monoclinic Na₈Sb₂S (C2/m, monoclinic) / r2SCAN+rVV10 / cell volume (Z = 2) 575.3 Å³ / volume per atom 26.15 Å³
LaPd5Au2 (P4/mmm) / r2SCAN+rVV10 / volume of the conventional unit cell (Z = 1) 137.0 Å³ / volume per atom 17.12 Å³
hexagonal AlZr₂N (P6₃/mmc, hexagonal) / r2SCAN / unit-cell volume (8 atoms) 131.2 Å³
orthorhombic AlInB₂Sb₂P₂ (Pmm2, orthorhombic) / r2SCAN / unit cell volume 159.9 Å³ / number of formula units Z 1
L21 SnMnPd₂ / rVV10 / volume of the conventional unit cell 270.1 Å³ / number of atoms in the cell 16
Rb4Y3ScTe8 (R-3m) / r2SCAN+rVV10 / unit cell volume (hexagonal axes, Z = 3) 1730 Å³
monoclinic ordered ZnSn₀.₅Ge₀.₅N₂ (Pc, monoclinic) / r2SCAN / unit cell volume 198.1 Å³ / number of atoms in the cell 16
bcc Sn (Im-3m, cubic) / MACE-MPA-0 (machine-learned potential) / unit-cell volume 54.69 Å³ / number of atoms in the cell 2 / volume per atom 27.34 Å³
hexagonal AuMgGd (P-62m, hexagonal) / r2SCAN / cell volume V (9 atoms) 207.6 Å³
cubic Sn₃Si₅ (P-43m, cubic) / r2SCAN / cell volume V 202.1 Å³ / number of formula units Z 1
cubic In₂Au (Fm-3m, cubic) / PBEsol / unit cell volume (12 atoms) 278.4 Å³
Ga2Al2P3As (P3m1) / GFN1-xTB (tight binding) / volume of the conventional unit cell (8 atoms) 176.8 Å³